{"formula": "TaGe", "sg": "P213, No. 198", "xc": "r2SCAN", "excess of the DOS just below EF over the DOS just above EF [%]": 13.4, "lesser of the two DOS values on either side of the Fermi level [per eV per atom]": 0.27}